In₂S₄Si (I4̄)
functional: r²SCAN
conventional cell volume: 362.6 Å³
number of atoms in the cell: 14

Sc2NiGa3 (Cm)
functional: r²SCAN
conventional cell volume: 200.2 Å³
number of formula units Z: 2
volume per atom: 16.68 Å³